1. Al5RuCuCo2Pt (Cm, No. 8), +1.5% uniaxial deformation along [010]: DFT-r2SCAN unit-cell parameter a 11.96 Å, cell parameter along the b axis 4.068 Å, lattice constant c 6.842 Å, ρ 7.296 g/cm³, mean nearest-neighbour distance 2.443 Å, shortest Al–neighbor distance in the first coordination shell 2.340 Å
2. MgLa2NbO6 (R-3): DFT-r2SCAN unit-cell parameter a 5.754 Å, lattice constant c 13.30 Å
3. Ga5In2Sb7 (Cm, No. 8), As dopant on a Sb site (As_Sb) (site 3 of 7), site fraction 1/21: DFT-r2SCAN unit-cell parameter a 7.631 Å, cell parameter along the b axis 4.404 Å, lattice constant c 25.36 Å, mean dopant-site bond length (CN = 4) 2.633 Å, change in cell volume per atom -1.290 %
4. RuCo2Si2 (I4/mmm, No. 139): DFT-r2SCAN unit-cell parameter a 3.480 Å, lattice constant c 9.994 Å, ρ 7.547 g/cm³, mean nearest-neighbour distance 2.302 Å, shortest Co–neighbor distance in the first coordination shell 2.198 Å, maximum distance from Co to its first-shell neighbors 2.461 Å